DFT results

At the r2SCAN level, hexagonal AuLuGe (P6_3mc) shows a shear modulus of elasticity of 49.3 GPa, a Young's modulus of 128 GPa, a Poisson's ratio ν of 0.30, a theoretical density of 12.3 g/cm³, a bulk modulus −V(∂P/∂V) of 104 GPa and a universal elastic anisotropy index of 0.38.
According to r2SCAN, orthorhombic Er2SrO4 (Pnma) has a shear modulus of elasticity of 74 GPa and a Young's modulus of 188 GPa.
According to r2SCAN, tetragonal RuMnCaGe2 (I-4m2) has a shear modulus of elasticity of 53.8 GPa, a Young's modulus of 136 GPa, a Poisson's ratio ν of 0.26, a theoretical density of 6.33 g/cm³, a bulk modulus −V(∂P/∂V) of 96.0 GPa and a universal elastic anisotropy index of 0.21.
According to r2SCAN, tetragonal RuCoSrSi2 (I-4m2) has a shear modulus of elasticity of 67.6 GPa, a Young's modulus of 159 GPa, a Poisson's ratio ν of 0.18, a theoretical density of 5.78 g/cm³, a bulk modulus −V(∂P/∂V) of 71.6 GPa and a universal elastic anisotropy index of 1.1.